Calculated properties

r2SCAN run on CrFeMn2 in Fm-3m, no. 225 (remark: doubtful) finished: ρ_calc = 7.202 g cm⁻³, mean distance to the closest neighbouring atom = 2.536 Å, a = 5.856 Å, mean distance d_avg of the 8 nearest atoms from the Fe site = 2.536 Å
HSE06 run on ordered In0.25Al0.75P in Amm2, no. 38 finished: theoretical band-gap energy = 2.08 eV